Simulation summary

| compound | symmetry | theory | result |
|---|---|---|---|
| La2RhP | Amm2, No. 38 | r2SCAN | EFG V_zz (Rh) 7.18 ×10²¹ V/m²; quadrupole asymmetry parameter for rhodium 0.07; EFG V_zz (P) -2.31 ×10²¹ V/m²; quadrupole asymmetry parameter for phosphorus 0.15 |
| LaRuPN | P4/nmm, No. 129 | r2SCAN | EFG V_zz (La) -15.1 ×10²¹ V/m²; quadrupole asymmetry parameter for lanthanum 0.00; La quadrupolar coupling constant C_Q (absolute value) 75.4 MHz; highest La NQR frequency 16.2 MHz; EFG V_zz (Ru) 3.53 ×10²¹ V/m²; quadrupole asymmetry parameter for ruthenium 0.00 |
| NbCo2B4 | Immm, No. 71 | r2SCAN | EFG V_zz (Nb) -4.21 ×10²¹ V/m²; quadrupole asymmetry parameter for niobium 0.04; Nb quadrupolar coupling constant C_Q (absolute value) 32.6 MHz; highest Nb NQR frequency 5.43 MHz; EFG V_zz (Co) -1.72 ×10²¹ V/m²; quadrupole asymmetry parameter for cobalt 0.91 |
| K4TlF5 | Immm, No. 71 | r2SCAN | EFG V_zz (Tl) -3.77 ×10²¹ V/m²; quadrupole asymmetry parameter for thallium 0.49 |
| NbSe4 | P4/mcc, No. 124 | r2SCAN | EFG V_zz (Nb) -2.37 ×10²¹ V/m²; quadrupole asymmetry parameter for niobium 0.00; Nb quadrupolar coupling constant C_Q (absolute value) 18.3 MHz; highest Nb NQR frequency 3.06 MHz; EFG V_zz (Se) 38.0 ×10²¹ V/m²; quadrupole asymmetry parameter for selenium 0.14 |
| RbV2MoO8 | P-1, No. 2 | r2SCAN+U | EFG V_zz (Rb) -2.50 ×10²¹ V/m²; quadrupole asymmetry parameter for rubidium 0.57; Rb quadrupolar coupling constant C_Q (absolute value) 8.07 MHz; highest Rb NQR frequency 4.25 MHz; EFG V_zz (V) -2.51 ×10²¹ V/m²; quadrupole asymmetry parameter for vanadium 0.66 |
| Ba2Ga2Ge2P | C2/m, No. 12 | r2SCAN | EFG V_zz (Ba) 11.1 ×10²¹ V/m²; quadrupole asymmetry parameter for barium 0.07; Ba quadrupolar coupling constant C_Q (absolute value) 63.4 MHz; highest Ba NQR frequency 31.7 MHz; EFG V_zz (Ga) -4.41 ×10²¹ V/m²; quadrupole asymmetry parameter for gallium 0.87 |
| Zr2Pd2Al | P4/mbm | r2SCAN | EFG V_zz (Zr) 5.04 ×10²¹ V/m²; quadrupole asymmetry parameter for zirconium 0.63; Zr quadrupolar coupling constant C_Q (absolute value) 21.4 MHz; highest Zr NQR frequency 6.03 MHz; EFG V_zz (Pd) 12.6 ×10²¹ V/m²; quadrupole asymmetry parameter for palladium 0.04 |